rocksalt CaO (space group Fm-3m, No. 225) was studied in r2SCAN0, where its theoretical energy band gap equals 6.43 eV. In the lab, CaO (Fm-3m) shows a band gap of 6.9 eV (direct, from optical data). Within r2SCAN meta-GGA, Ti3Ni4As4 (space group Pm, No. 6) is found to have an As 4p PDOS per atom integrated over occupied states of 3.9 and a barycentre of the filled part of the As 4p band referenced to the Fermi energy of -4.55 eV.